Computed values

* CrGe2F6 (space group C2/c): r²SCAN+U+rVV10 density-of-states mass of conduction electrons 10 mₑ, 300 K effective density of conduction-band states NC 8e+20 cm^-3, ΔE to next CB (same spin) 0.00 eV, hole effective mass 48 mₑ, hole density-of-states effective mass 14 mₑ, valence band effective density of states Nv at 300 K 1.4e+21 cm^-3
* SnVO4 (space group I41md), at 300 K: r²SCAN+U median mean free path of heat carriers 14 nm, median speed of heat-carrying phonons 3.8 km/s, median lifetime of the phonons responsible for heat conduction 3.1 ps